{"formula": "junction between GaSb and AlSb, (001) orientation, at the in-plane lattice constant of AlP0.0625Sb0.9375", "xc": "HSE06 + spin-orbit coupling", "band offset CBM(AlSb) − CBM(GaSb) [eV]": 0.446, "band offset VBM(GaSb) − VBM(AlSb) [eV]": 0.461, "theoretical bandgap of GaSb [eV]": 0.568, "theoretical bandgap of AlSb [eV]": 1.48, "observed": "the interface of GaSb with AlSb: conduction band offset 0.49 eV (AlSb's edge is the higher), valence band offset 0.4 eV (in size, superlattice, photoemission)"}
{"formula": "junction between ZnS0.625Te0.375 and Zn0.1875Mg0.8125S, (001) orientation, at the in-plane lattice constant of GaAs", "xc": "HSE06 + spin-orbit coupling", "band offset CBM(Zn0.1875Mg0.8125S) − CBM(ZnS0.625Te0.375) [eV]": 0.267, "band offset VBM(ZnS0.625Te0.375) − VBM(Zn0.1875Mg0.8125S) [eV]": 1.862, "theoretical bandgap of ZnS0.625Te0.375 [eV]": 2.030, "theoretical bandgap of Zn0.1875Mg0.8125S [eV]": 4.159}